First-principles data

Compound & Symmetry & Functional & Result \\
\hline
TaAlO4 & P2/c, no. 13 & r2SCAN+rVV10 & unit cell volume (Z = 2) 119.6 Å³ \\
H4SnN2F2 & C2/m, no. 12 & MACE-MPA-0+D3(BJ) (machine-learned potential) & unit cell volume 173.5 Å³; number of formula units Z 2; volume per atom 9.638 Å³ \\
RhNaGe & P4/nmm, no. 129 & r2SCAN & unit cell volume 116.9 Å³; number of atoms in the cell 6 \\
SnCsH & P21/m, no. 11 & PBEsol+SOC & conventional cell volume (6 atoms) 193.8 Å³ \\
B2 LiBr & - & PET-OMAD-S (machine-learned potential) & unit cell volume 41.61 Å³; number of formula units Z 1; volume per atom 20.81 Å³ \\
Cd2HgSe2Te & P3m1 & Stillinger-Weber (force field) & volume of the conventional unit cell 177.8 Å³; number of atoms in the cell 6; volume per atom 29.63 Å³ \\
Mo3NbTa & C2/m, no. 12 & r2SCAN & conventional cell volume 328.8 Å³; number of atoms in the cell 20 \\
GaNiZnBa & R3m, no. 160 & r2SCAN & unit-cell volume (hexagonal axes, 12 atoms) 274.4 Å³; volume per atom 22.87 Å³ \\
Be8MgP6 & P2/c, no. 13 & r2SCAN & unit cell volume (Z = 4) 816.0 Å³ \\
CuSiPS & Pmn21 & r2SCAN & unit cell volume (8 atoms) 141.5 Å³ \\
LiS & P-1 & PBEsol & unit cell volume 68.96 Å³; number of atoms in the cell 4 \\
RuMgSi & P4/nmm, no. 129 & r2SCAN & volume of the conventional unit cell (Z = 2) 99.84 Å³ \\